Crystal, Symmetry, System, Theory, Remark, Work function [eV], experimental value
SrCaInN, Cmcm, "(001) surface, 9.9 Å film", GGA-PBEsol, -, 3.18, -
Cr, Pm-3n, "(110) surface, ending in Cr over Cr", r²SCAN, -, 4.43, Cr (Im-3m): work function = 4.5 eV (approximate)
Cu₂VS₄, -, "Cl substituting for S in a sheet, substituted fraction x = 1/16", GGA-PBEsol, -, 5.89, -
Mg₂Eu, -, "(101̄0) slab, ~11 Å thick, outermost Eu replaced by Sr", r²SCAN, -, 2.79, -
Ti₃Co₅B₂, P4/mbm, "(110) slab, terminated by TiCo₂ over B", r²SCAN, -, 4.20, -
Th₂Ni₅B₄, C2/m, "(001) slab, ISPIN = 1", r²SCAN, -, 2.90, -
Y3Ni2Ge3, Cmcm, "(001) surface, ending in YGe over Y", r²SCAN, -, 3.29, -
Al₂Ti₅N₃, R3̄m, "(0001) slab, terminated by Al over Ti, N and Ti", r²SCAN, -, 4.11, -
PdCd, P4/mmm, (110) slab, r²SCAN, -, 4.19, -
Tm₃Ni₆Al₂, Im3̄m, "(100) slab, terminated by 4 Ni over Tm", r²SCAN, -, 3.84, -
Pd₂Be, I4/mmm, "(001) slab, terminated by Pd over Be", r²SCAN, -, 4.65, -
CaFeNiAs2, I-4m2, "(100) surface, 4.0 Å film", GGA-PBEsol, not the ground state; doubtful: this method may have relaxed the cell to another structure than the given one, 4.72, -